We ran r2SCAN+rVV10 on amorphous 48.2ZrO2–17.6La2O3–24.7HfO2–9.4SrO (mol%) (remark: a learned potential made the glass) and found that its mass density (ρ) is 6.465 g/cc, its Young's modulus is 111.195 GPa, its avg. CN of cations is 6.546, its average bond length d_avg is 2.284 angstrom and its ΔE_form is -3.696 eV/atom.
We ran DFT-r2SCAN on Ni1 S3 Y4 in P2/c and found that its calculated density is 4.91 g/cc, its energy relative to competing phases is 29 meV/atom, its E_coh is 5.54 eV/atom and its D(EF) is 0.40 per eV per atom.